PBEsol gives SrCa2MgO4 (space group Cmmm) (remark: doubtful: the cell and its end members may not have kept one structure) an energy of mixing from Ca3MgO4 and Sr3MgO4 in the Cmmm structure of -4.187 meV/atom.